DFT results

Within DFT (r2SCAN), a neutral Ti vacancy in Ti3VN4 (Pm-3m) (Ti-rich) is found to have a formation energy before geometry optimization of 4.46 eV and a variation of the total magnetic moment of 0.0 Bohr magnetons.
A neutral Ga vacancy in ordered In₀.₁₂₅Ga₀.₈₇₅N (Cm) (Wyckoff 2a, (x, y, z) = (0.5, 0, 0.01), Ga-rich chemical potentials) was studied in DFT (r2SCAN), where its formation energy before geometry optimization equals 8.02 eV and its variation of the total magnetic moment equals 3 Bohr magnetons.
Within DFT (r2SCAN), a neutral Se vacancy in Mo₁₅Se₁₉ (R3̄c) (12c site (0, 0, 0.05), under Se-rich conditions) is found to have a formation energy before geometry optimization of 2.77 eV and a variation of the total magnetic moment of 0.0 Bohr magnetons.
Within DFT (r2SCAN), a neutral C vacancy in titanium carbosilicide MAX phase (under carbon-rich conditions) is found to have a formation energy before geometry optimization of 2.93 eV and a variation of the total magnetic moment of 0.0 Bohr magnetons.
A neutral P vacancy in MoP (molybdenum monophosphide) (P6̄m2) (under phosphorus-rich conditions) was studied in DFT (r2SCAN), where its formation energy before geometry optimization equals 3.52 eV and its variation of the total magnetic moment equals 0.0 Bohr magnetons.
A neutral Sr vacancy in SrNiIn₄ (Cmcm) (under strontium-rich conditions) was studied in DFT (r2SCAN), where its formation energy before geometry optimization equals 2.90 eV and its variation of the total magnetic moment equals 0.0 Bohr magnetons.
A neutral Mg vacancy in Ba₆Mg₂₃ (Fm3̄m) (32f position, fractional coordinates 0.12, 0.12, 0.12, magnesium-rich environment) was studied in DFT (r2SCAN), where its formation energy before geometry optimization equals 1.07 eV and its variation of the total magnetic moment equals 0.0 Bohr magnetons.
Within r2SCAN+rVV10, a neutral Sn vacancy in SnSb2Te4 (R-3m) (Sn-rich) is found to have a formation energy before geometry optimization of 0.52 eV and a variation of the total magnetic moment of 0.0 Bohr magnetons.
A neutral N vacancy in Zr₄CN₃ (Pm3̄m) (under nitrogen-rich conditions) was studied in DFT (r2SCAN), where its formation energy before geometry optimization equals 4.01 eV and its variation of the total magnetic moment equals 0.0 Bohr magnetons.
Within DFT (r2SCAN), a neutral Zr vacancy in Zr5N6 (C2/m) (site 2a at 0 0 0, Zr-rich) is found to have a formation energy before geometry optimization of 6.66 eV and a variation of the total magnetic moment of 0.0 Bohr magnetons.
Within DFT (r2SCAN), a neutral Al vacancy in Hf₅Al₃N (P6₃/mcm) (under aluminum-rich conditions) is found to have a formation energy before geometry optimization of 3.05 eV.
Within DFT (r2SCAN), a neutral Sn vacancy in D03 Cu₃Sn (under tin-rich conditions) (remark: Another defect let the crystal relax to a form that is 14 meV per atom lower, so the crystal is unstable at 0 K, and these numbers are for the undistorted form) is found to have a formation energy before geometry optimization of 1.60 eV and a variation of the total magnetic moment of 0.0 Bohr magnetons.
A neutral Zr vacancy in Zr₅ZnSn₃ (P6₃/mcm) (4d site at (1/3, 2/3, 0), Zr-rich limit) was studied in DFT (r2SCAN), where its formation energy before geometry optimization equals 2.52 eV and its variation of the total magnetic moment equals 0.0 Bohr magnetons.
A neutral Hg vacancy in SmScHgTl (F4̄3m) (under mercury-rich conditions) was studied in DFT (r2SCAN), where its formation energy before geometry optimization equals 1.46 eV and its net magnetic moment change without the 4f contribution equals 0.1 Bohr magnetons.
A neutral Bi vacancy in Ba₂BiFeSe₅ (Pnma) (under bismuth-rich conditions) was studied in r2SCAN+rVV10, where its formation energy before geometry optimization equals 3.64 eV and its variation of the total magnetic moment equals 1 Bohr magnetons.
A neutral B vacancy in YRh2B2C (I4/mmm) (B-rich) was studied in DFT (r2SCAN), where its formation energy before geometry optimization equals 4.14 eV and its variation of the total magnetic moment equals 0.0 Bohr magnetons.